Computed values

compound  space group  theory  result
hexagonal Zn₂SSe  P-6m2  PBEsol  unit-cell volume (4 atoms) 68.82 Å³
cubic N₂H₈AtCl  F-43m  PBEsol+SOC  unit-cell volume (48 atoms) 561.7 Å³; volume per atom 11.70 Å³
monoclinic LiInMo₂O₈  C2/c  r²SCAN  unit-cell volume (48 atoms) 548.6 Å³
orthorhombic NiCu₃  Pmmm  RPBE  unit-cell volume 48.27 Å³; number of formula units Z 1
orthorhombic TbNi₄Cu  Cmmm  r²SCAN  unit-cell volume (12 atoms) 161.2 Å³
W2MoSi6  C222  PBEsol  unit-cell volume (Z = 2) 238.8 Å³; volume per atom 13.26 Å³
orthorhombic Cd₂Zn₂S₃Se  Pmm2  r²SCAN  unit-cell volume 184.9 Å³; number of atoms in the cell 8; volume per atom 23.11 Å³
monoclinic MgGa₂Se₂Te₂  C2  LDA  unit-cell volume (14 atoms) 386.9 Å³
cubic SnIn₂  Fm-3m  PBEsol  unit-cell volume 359.6 Å³; number of formula units Z 4; volume per atom 29.97 Å³
monoclinic Co₂Pd₂Ni₃  Cm  PBEsol  unit-cell volume (Z = 2) 164.1 Å³; volume per atom 11.72 Å³
rhombohedral Ag₉Al₅In  R3  r2SCAN+rVV10  unit-cell volume (hexagonal axes) 822.6 Å³; number of atoms in the cell 45
trigonal AgV₃S₆  P31m  PBEsol  unit-cell volume 185.3 Å³; number of atoms in the cell 10